First-principles data

Q: What does HSE06 give for CdTe (cadmium telluride) in Pbca, no. 61?
A: The K_HSE06 is 36 GPa, the modulus of rigidity from HSE06 is 13 GPa, the Young's modulus E from the HSE06 hybrid functional is 34 GPa, the average sound speed v_avg is 1.71 km/s and the G_min is 11.2 GPa.
As measured, CdTe (F-43m) has a shear modulus of 14.2 GPa and a Young's modulus of 37.3 GPa. As measured, CdTe (zincblende, F-43m) has a bulk modulus of 42.4 GPa.